Calculated properties

At the PET-OMat-S (machine-learned potential) level, orthorhombic Fe₃In₂Si₄ in Cmcm shows a unit cell volume (Z = 4) of 510.8 Å³ and a volume per atom of 14.19 Å³.
According to r2SCAN, HfMnNi6 in P63/mmc has a volume of the unit cell of 190.9 Å³, a number of formula units Z of 2 and a volume per atom of 11.93 Å³.